Al$_{6}$C$_{3}$N$_{2}$ (space group R$\bar{3}$m)
functional: r2SCAN meta-GGA
bulk modulus: 178 GPa